Calculated properties

## Li$_{8}$LuScTi$_{4}$Te$_{13}$ [P3m1, no. 156], double counting: fixed, bands: r2scan, kelvin: 600
r2SCAN+DMFT at 600 K with a fixed double counting, paramagnetic results
maximum persistent local magnetic moment along one axis in the paramagnetic state (DMFT): 0.91 Bohr magnetons